r²SCAN predicts that TiAuSn (space group P63mc) has a density of states at the Fermi level of 0.28 per eV per atom.

PET-OMat-S (machine-learned potential) predicts that W$_3$TiC$_2$Si$_2$ (space group P3m1) has an incompressibility of 218 GPa.

r2SCAN with HSE06 band edges predicts that the silicon self-interstitial in KSi$_2$P$_3$ (space group C2/c) has a (2+/1+) thermodynamic transition level above the valence band edge of 1.12 eV, a (2+/1+) thermodynamic transition level below the conduction band edge of 0.56 eV, a (1+/0) thermodynamic transition level above the valence band edge of 1.28 eV and a (1+/0) thermodynamic transition level below the conduction band edge of 0.40 eV.

r²SCAN predicts that Co$_2$VSe$_4$ (space group C2/m) has a shear modulus of 49.9 GPa, an elastic modulus of 126 GPa, a Poisson coefficient of 0.26, a calculated density of 6.54 g/cc, a bulk modulus B of 88.2 GPa and a universal anisotropy factor A$_U$ of 0.14.

r2SCAN+rVV10 gives Y$_6$GeSb$_2$Se$_3$ (space group C2/m) a plasma energy of 3.85 eV, a v$_F$,rms of 7.25 ×10⁵ m/s, a λ × ρ$_0$ of 24.7 ×10⁻¹⁶ Ω m², a ħω_p,min of 3.72 eV, a maximum plasma frequency of 3.97 eV and a ρ$_{0λ}$ along the best axis of 23.1 ×10⁻¹⁶ Ω m².

r²SCAN predicts that Ru on O-terminated diamond (110) has an interface energy per unit area of 3.17 J m-2.

r2SCAN with HSE06 band edges predicts that F on O's site in GeSiO4 (space group P3121) (site 6c at 0.13 0.72 0.79, in the growth that favours it most) has an E$_{form}$ (E$_F$ at midgap) of 0.96 eV.

r²SCAN predicts that KSi (space group I4$_1$/acd) has a K 3p orbital occupancy per atom of 6.0, an occupied K 3p band centre relative to the VBM of -14.79 eV, a Si 3p orbital occupancy per atom of 3.1 and an occupied Si 3p band centre relative to the VBM of -1.67 eV.

r²SCAN predicts that Mg$_2$ZnTeO$_6$ (space group R3) has an incompressibility of 147 GPa.

r2SCAN shifted to the HSE06 gap gives LaAgSbF (space group P4/nmm) a theoretical onset–gap separation (E$_{onset}$ − E$_{gap}$) of 0.07 eV, an absorption threshold for vertical transitions at α = 10 μm⁻¹ of 1.85 eV, an α$_{direct}$ at λ = 589 nm of 32 per μm and a theoretical maximum power conversion efficiency of a 0.5 μm thick solar cell from direct absorption of 1.2 %.

r2SCAN+rVV10 gives In$_3$AsSe$_3$ (space group Pmn2$_1$) an elastic stiffness C11 of 73.6 GPa, an elastic stiffness C12 of 9.4 GPa, an elastic stiffness C13 of 22.3 GPa, an elastic stiffness C22 of 64.7 GPa, an elastic stiffness C23 of 23.5 GPa and an elastic stiffness C33 of 41.4 GPa.

r²SCAN predicts that V$_5$B$_6$(151) (space group Cmmm) has a γ$_{surf}$ of 3.48 J m-2.

r2SCAN+rVV10 predicts that 1T'-MoTe$_2$ (001) on top of β-SiB$_3$ (010) (remark: this method failed a lab check: work of separation) has a work of separation W$_{sep}$ of 0.51 J m-2.

r²SCAN predicts that Na$_2$BaMg(PO$_4$)$_2$ (space group P$\bar{3}$) has a constant-volume specific heat (Cv, 298 K) of 0.621 J g⁻¹ K⁻¹.

r²SCAN gives Ta8Zn (space group I4/mmm) an incompressibility of 192 GPa.

r2SCAN+rVV10 predicts that ScGaTe$_3$ (space group Pnma) has a principal component of the electric field gradient at the scandium site of 1.05 ×10²¹ V/m², a η$_Q$(Sc) of 0.97, a Sc quadrupolar coupling magnitude of 5.57 MHz, a highest NQR transition frequency for Sc of 1.07 MHz, a principal component of the electric field gradient at the gallium site of -2.02 ×10²¹ V/m² and a η$_Q$(Ga) of 0.01.

r2SCAN+rVV10 gives a-Al$_{0.76}$Si$_{0.24}$O$_x$N$_y$ (N/(N+O) = 0.48) (remark: a learned potential made the glass) a mass density (ρ) of 3.08 g/cc.

HSE06 predicts that In4SSe (space group C2/m) (+2% biaxial strain in the (001) plane, other dimensions held) (remark: without LO-TO splitting) has a highest phonon wavenumber at q = 0 (without LO–TO splitting) of 160 cm⁻¹.

r2SCAN+rVV10 gives the CuZn (110)/WS$_2$ monolayer junction an unrelaxed work of separation W$_{sep}$ of 0.503 J m-2, an interlayer spacing at the contact of 2.601 angstrom, a contact work function of 4.743 eV and a VL shift on addition of the two-dimensional layer of -0.335 eV.

r²SCAN gives Ta$_2$Nb$_4$Si$_5$ (space group Ibam) a plasma energy of 2.53 eV, a v$_F$,rms of 3.00 ×10⁵ m/s, a λ × ρ$_0$ of 24.9 ×10⁻¹⁶ Ω m², a ħω_p,min of 1.95 eV, a maximum plasma frequency of 3.02 eV and a ρ$_{0λ}$ along the best axis of 19.1 ×10⁻¹⁶ Ω m².

r2SCAN + SOC predicts that Ti2Rh2BiSb (space group Pm) has a r²SCAN energy gap with spin-orbit interaction of 0.86 eV.

r²SCAN gives Al4BCP (space group Imma) a magnetic moment of 0.00 μB per atom.

PBEsol+DMFT gives NbFeIrAl (space group F$\bar{4}$3m) a maximum long-time d-shell magnetic moment in the paramagnetic phase of 1.184 Bohr magnetons and a largest equal-time local magnetic moment of any d shell of 1.956 Bohr magnetons.

r2SCAN+rVV10 predicts that C$_6$H$_6$N$_{10}$O$_{10}$ (space group P2$_1$/c) has an energy offset between the first and second valence bands of 0.00 eV.